Calculated properties

formula; symmetry; functional; result
tetragonal K1 Pa1 S1 Se2; P4/mmm; r2SCAN+rVV10; "volume of the conventional unit cell (5 atoms) 155.7 Å³; volume per atom 31.14 Å³"
2MC-Sb5O7I; -; r2SCAN+D4; "cell volume V 1003 Å³; number of formula units Z 4; volume per atom 19.29 Å³"
In3S4; Fd-3m; DFT-r2SCAN; "cell volume 1350 Å³; number of atoms in the cell 56"
orthorhombic As2 S3; Pmn21; rVV10; "unit cell volume 265.2 Å³; number of atoms in the cell 10; volume per atom 26.52 Å³"
tetragonal Hf1 La2 Pb3 Rh4; P-4m2; DFT-r2SCAN; "unit cell volume 227.5 Å³; number of formula units Z 1; volume per atom 22.75 Å³"
rhombohedral Co3 Cu2 Ti2; R3m; EAM (force field); "cell volume (hexagonal axes) 280.0 Å³; number of atoms in the cell 21"
C54 TiSi2; -; r2SCAN+rVV10; "unit cell volume 334.1 Å³; number of formula units Z 8"
cubic Mo1 Se2; Pa-3; DFT-HSE06; "unit-cell volume 246.7 Å³; number of atoms in the cell 12"
tetragonal B2 C1 Ni2 Y1; I4/mmm; DFT (LDA); "conventional cell volume 123.2 Å³; number of formula units Z 2"
cubic Ni1 Pt2 Ru1; Fm-3m; DFT-PBEsol; "volume of the conventional unit cell 221.8 Å³; number of formula units Z 4"
monoclinic Y2B6O10(OH)4·H2O; C2/c; r2SCAN+rVV10; cell volume (116 atoms) 1024 Å³
orthorhombic Cr1 Nb1 Sn1; Ima2; DFT-PBE; unit-cell volume (Z = 12) 645.5 Å³
monoclinic ordered Bi2S0.5Se1.5Te; C2/m; PBE+D4; "volume of the unit cell 598.2 Å³; number of atoms in the cell 20"
Ag3Ge; P-6m2; DFT (LDA); "conventional cell volume 65.28 Å³; number of atoms in the cell 4"
monoclinic Hf1 O4 Sn1; P2/c; DFT-r2SCAN; "unit-cell volume 144.4 Å³; number of atoms in the cell 12"
orthorhombic Fe1 Ta3; Cmcm; PET-OMat-S (machine-learned potential); "volume of the conventional unit cell 260.3 Å³; number of formula units Z 4; volume per atom 16.27 Å³"
Co4Ru5; I4/mmm; DFT-PBEsol; "cell volume (Z = 2) 214.6 Å³; volume per atom 11.92 Å³"
orthorhombic Co1 Cr1 Rh2; Pmmm; DFT-r2SCAN; volume of the unit cell (Z = 1) 52.40 Å³
Be3Al2C3; Cm; DFT-r2SCAN; "volume of the unit cell (16 atoms) 143.0 Å³; volume per atom 8.940 Å³"
rhombohedral Hg1 Pb1 Te2; R-3m; DFT-PBEsol; "cell volume (hexagonal axes) 360.8 Å³; number of formula units Z 3"
cubic F6 Hf1 K2; Fm-3m; DFT-r2SCAN; "volume of the conventional unit cell 613.1 Å³; number of atoms in the cell 36; volume per atom 17.03 Å³"
orthorhombic Cs2 Te1; Pnma; optB86b-vdW; "conventional cell volume 583.9 Å³; number of atoms in the cell 12"
orthorhombic C1 Mo2 N1 Ti2; Imm2; optB88-vdW; cell volume V (12 atoms) 153.2 Å³
orthorhombic ordered Al0.75Ga0.25P0.5As0.5; Fmm2; DFT-PBEsol; "cell volume 704.3 Å³; number of atoms in the cell 32"
Y3S2; R-3m; DFT-PBEsol; "cell volume V (hexagonal axes) 349.0 Å³; number of atoms in the cell 15; volume per atom 23.27 Å³"
Ca2AuO2Br; R-3m; r2SCAN+D4; conventional cell volume (hexagonal axes, 18 atoms) 353.2 Å³
hexagonal B4 Mo1 W1; P-6m2; DFT-PBE; "volume of the conventional unit cell 110.7 Å³; number of formula units Z 2"
Li2Ca3Zn2P4; C2/m; r2SCAN+rVV10; "conventional cell volume 432.1 Å³; number of atoms in the cell 22"
tetragonal Co1 Cu1 Ni1; I4mm; EAM (force field); "conventional cell volume 67.61 Å³; number of formula units Z 2"
tetragonal B1 Cu2 Ga1 S4; I-4; DFT-r2SCAN; volume of the unit cell (Z = 2) 260.0 Å³
MoClF2; P42/mnm; r2SCAN+U; "unit cell volume 270.1 Å³; number of formula units Z 4"
orthorhombic Ge2 Ta1 Ti2 V1; Immm; DFT-HSE06; "unit-cell volume (Z = 2) 189.2 Å³; volume per atom 15.76 Å³"